We ran PBEsol on Cu1 Pt2 Ru3 Sc3 Zr3 (space group Imm2) and found that its density ρ is 9.562 g/cm³, its mean nearest-neighbor separation is 2.782 angstrom, its a-axis length is 4.564 angstrom, its b-axis length is 13.71 angstrom, its unit-cell parameter c is 6.471 angstrom and its average distance from Pt to its 8 nearest neighbors is 2.810 angstrom.
We ran r2SCAN on Cu2 S1 Se3 Si1 Zn1 (space group Cm) and found that its density ρ is 5.02 g/cm³, its E_hull (compound itself excluded from the hull) is 10 meV per atom and its E_coh per atom is 3.59 eV atom⁻¹.
We ran r2SCAN on Cd1 Mg1 S1 Se1 (space group P3m1) and found that its density ρ is 4.00 g/cm³, its E_hull (compound itself excluded from the hull) is 52 meV per atom and its E_coh per atom is 3.23 eV atom⁻¹.
We ran r2SCAN+U on B1 Ga1 Mn1 O5 (space group P21/c) and found that its density ρ is 5.09 g/cm³.
When Au1 Cu1 Ni1 Se1 (space group Immm) is calculated with r2SCAN+rVV10, the density ρ is 10.71 g/cm³, the E_hull (compound itself excluded from the hull) is 97 meV per atom, the E_coh per atom is 4.00 eV atom⁻¹ and the DOS(EF) is 0.26 per eV per atom.
When Ge–Sb–Se glass (35 at.% Ge, 8 at.% Sb and 57 at.% Se) is calculated with r2SCAN+rVV10 (remark: a learned potential made the glass), the density ρ is 4.649 g/cm³, the E-modulus is 20.287 GPa, the average coordination number is 2.797, the bond length (mean) is 2.482 angstrom and the ΔEf is -0.164 eV atom⁻¹.
We ran r2SCAN+rVV10 on S7 Sc5 (space group C2/m) and found that its density ρ is 3.25 g/cm³, its E_hull (compound itself excluded from the hull) is 40 meV per atom, its E_coh per atom is 5.73 eV atom⁻¹ and its DOS(EF) is 0.17 per eV per atom.
When C2 Ca1 N2 S1 Se1 (space group P-1) is calculated with HSE06, the density ρ is 2.539 g/cm³, the mean nearest-neighbor separation is 1.515 angstrom, the a-axis length is 6.183 angstrom, the b-axis length is 6.239 angstrom, the unit-cell parameter c is 7.832 angstrom and the average distance from S to the nearest atom is 1.617 angstrom.